Simulation summary

Compound; Symmetry; Theory; Result
ScMn₂Ga₅; P4/mmm; r²SCAN; "unit cell volume 125.5 Å³; number of formula units Z 1"
AcCu₂Al₅; Immm; r²SCAN; "cell volume (Z = 2) 290.9 Å³; volume per atom 18.18 Å³"
cubic CsPbCl₃; Pm-3m; CHGNet 0.3.0 (machine-learned potential); cell volume V (5 atoms) 189.4 Å³
Fr₃Mn₂Cl₈; C2/m; r²SCAN+U+rVV10; "volume of the unit cell 866.8 Å³; number of atoms in the cell 26"
AlVSeS₃; P3m1; r²SCAN+rVV10; "cell volume 115.3 Å³; number of formula units Z 1"
Ni₂TiRuO₆; R3; r²SCAN; "conventional cell volume (hexagonal axes) 300.3 Å³; number of formula units Z 3; volume per atom 10.01 Å³"
La₄N₂S₃; Pnnm; r²SCAN; "unit cell volume 430.2 Å³; number of formula units Z 2; volume per atom 23.90 Å³"
Co2Si3; P-3m1; r²SCAN; "volume of the conventional unit cell (5 atoms) 57.80 Å³; volume per atom 11.56 Å³"